DFT results

Crystal; Symmetry; Functional; Remark; Formation enthalpy [eV per atom]
Cs2NbAtBr5; Fmm2; r²SCAN+rVV10; -; -1.5
tetragonal Cd2OS; I-42d, no. 122; PBEsol+D3(BJ); doubtful: it includes the strain energy of another functional's geometry; -0.8
monoclinic iridium tungsten oxide (Ir2WO7); Pc, no. 7; r²SCAN+rVV10; -; -1.4
triclinic C36H34O2; P-1, no. 2; r²SCAN+rVV10; -; -0.1
tetragonal Au-Ag compound Au4Ag; I4/mmm, no. 139; LDA; -; 0.0
orthorhombic Ti2Zr2SiGe; Imma, no. 74; LDA; doubtful: it includes the strain energy of another functional's geometry; -0.8
trigonal Sc4CaB4ON2; P3m1, no. 156; r²SCAN; -; -1.7
orthorhombic Ba-Zn-Bi compound Ba2Zn2Bi3; Cmcm, no. 63; r²SCAN+rVV10; -; -0.6